Computed values

crystal & symmetry & case & method & remark & result \\
\hline
MgZnSn2As4 & I-4 & Al at the Mg position & r2SCAN+rVV10 with HSE06 band edges & - & E(+/0) - E_VBM 0.97 eV; E_CBM - E(+/0) 0.01 eV \\
Al3BC3 & P63cm & Si at the B position, Wyckoff site 4b, x = 1/3, y = 2/3, z = 0.26 & HSE06 hybrid DFT & further charges may be stable & E(+/-) - E_VBM 1.03 eV; E_CBM - E(+/-) 1.55 eV; E(-/3-) - E_VBM 2.17 eV; E_CBM - E(-/3-) 0.41 eV \\
ordered Hg0.5Zn0.5S & P-4m2 & H interstitial & HSE06 hybrid DFT & - & E(+/0) - E_VBM 1.54 eV; E_CBM - E(+/0) 0.00 eV \\
zinc-blende GaSb & F-43m & Be on Ga's site next to Ga on Sb's site & r2SCAN meta-GGA & - & E(-/3-) - E_VBM 0.46 eV \\